Computed values

Q: What does r2SCAN give for AlIrO4 (space group Cmmm)?
A: The spontaneous volume magnetostriction ω_s relative to the non-magnetic state is 0.25 % and the magnetic deformation parameter (Σ_M) is 0.08 %.